Calculated properties

Calculations on a neutral silicon-site vacancy in Lu2Si2O7 [P43212] (silicon chemical potential at its upper limit) with DFT-r2SCAN yield a net magnetic moment change Δμ of 0.0 μB.